Computed values

C2H4N2Se2 in P21/c, at 2 GPa / HSE06+D3 / calculated E$_g$^dir 2.658 eV / orientationally averaged effective hole mass (harmonic average) 1.925 m₀
orthorhombic C$_4$H$_{10}$N$_2$O$_2$ in Pnma, +1.6% biaxial strain in the (100) plane, other dimensions held / HSE06+D3 / calculated E$_g$^dir 6.120 eV / orientationally averaged effective hole mass (harmonic average) 3.583 m₀ / E$_{strain}$ 0.393 meV/atom / direction-averaged in-plane stress σ$_{ip}$ (positive for tension) 0.835 GPa
tetragonal LaYAl$_2$O$_6$ in P4/mmm / evGW0@r2SCAN / calculated E$_g$^dir 5.481 eV
trigonal Sn$_2$ZnCdTe$_4$ in P3m1, +2% biaxial strain in the (0001) plane, other dimensions held / sX-LDA / calculated E$_g$^dir 0.634 eV
LiNbO3-type MgTiO3 in R3c / r2SCAN meta-GGA / calculated E$_g$^dir 4.059 eV [measured: MgTiO3 (R-3): band gap 3.7 eV (298 K)]
cubic SiC$_2$N$_4$ in Pn$\bar{3}$m, at 3 GPa / HSE06 hybrid DFT / calculated E$_g$^dir 5.563 eV
CsSnF2Br in Cm, +0.75% uniaxial strain along [010] / DD-PBE0 / calculated E$_g$^dir 5.101 eV
triclinic C$_8$H$_6$ClN in P$\bar{1}$ / HSE06+D3 / calculated E$_g$^dir 4.669 eV